MgRuIrSb [F4̄3m]
functional: r2SCAN meta-GGA
plasma frequency: 2.29 eV
rms Fermi velocity: 3.21 ×10⁵ m/s
resistivity times mean free path: 35.3 ×10⁻¹⁶ Ω m²

MgCuAu₄Zn₂ [R3̄m]
functional: r2SCAN meta-GGA
plasma frequency: 7.86 eV
rms Fermi velocity: 12.0 ×10⁵ m/s
resistivity times mean free path: 9.98 ×10⁻¹⁶ Ω m²
lowest plasma frequency: 6.77 eV
highest plasma frequency: 8.35 eV
resistivity times mean free path along best axis: 9.00 ×10⁻¹⁶ Ω m²

MnNi₂Zn₂ [C2/m]
functional: r2SCAN meta-GGA
plasma frequency: 6.00 eV
rms Fermi velocity: 6.46 ×10⁵ m/s
resistivity times mean free path: 9.63 ×10⁻¹⁶ Ω m²
lowest plasma frequency: 5.82 eV
highest plasma frequency: 6.10 eV
resistivity times mean free path along best axis: 9.07 ×10⁻¹⁶ Ω m²

La₃FeAl₃Si₂ [P6̄2m]
functional: r2SCAN meta-GGA
plasma frequency: 0.99 eV
rms Fermi velocity: 1.63 ×10⁵ m/s
resistivity times mean free path: 87.6 ×10⁻¹⁶ Ω m²
lowest plasma frequency: 0.94 eV
highest plasma frequency: 1.09 eV
resistivity times mean free path along best axis: 77.1 ×10⁻¹⁶ Ω m²